DFT results

At the DFT-r2SCAN level, MgLa6Si (P4/mmm) shows a unit cell volume (Z = 1) of 249.9 Å³.
At the DFT-PBEsol level, Cu2HgSSe3Ti (Cm, monoclinic) shows a unit cell volume of 350.5 Å³, a number of formula units Z of 2 and a volume per atom of 21.91 Å³.
According to DFT-PBEsol, AgScSi2 (P4/nmm, tetragonal) has a conventional cell volume (8 atoms) of 131.0 Å³.
According to PET-OMAD-S (machine-learned potential), Ag5Cu (Amm2, orthorhombic) has a volume of the unit cell of 190.1 Å³ and a number of atoms in the cell of 12.
At the r2SCANh level, Ge16O48SnZn15 (R3, rhombohedral) shows a unit cell volume (hexagonal axes) of 2390 Å³, a number of atoms in the cell of 240 and a volume per atom of 9.960 Å³.
At the DFT-r2SCAN level, AsBiO2Sr2Te3 (Cm, monoclinic) shows a volume of the conventional unit cell (18 atoms) of 491.4 Å³ and a volume per atom of 27.30 Å³.
According to PBE+D3(BJ), Bi2I2NbSb (P-6m2, hexagonal) has a unit cell volume (6 atoms) of 170.4 Å³ and a volume per atom of 28.40 Å³.
At the MACE-MPA-0 (machine-learned potential) level, FeS4W3 (P-1, triclinic) shows a unit cell volume of 265.4 Å³, a number of formula units Z of 2 and a volume per atom of 16.59 Å³.
At the r2SCAN+rVV10 level, B1 RaS shows a unit-cell volume of 285.5 Å³ and a number of atoms in the cell of 8.
At the DFT (LDA) level, O4Pb3 (P2_1/c, monoclinic) shows a unit cell volume (Z = 2) of 243.2 Å³.
According to r2SCAN+rVV10, AsRh2SiSr (I4mm, tetragonal) has a unit-cell volume of 181.7 Å³, a number of atoms in the cell of 10 and a volume per atom of 18.17 Å³.
At the DFT-r2SCAN level, perovskite MnNdO3 shows a cell volume of 235.6 Å³ and a number of formula units Z of 4.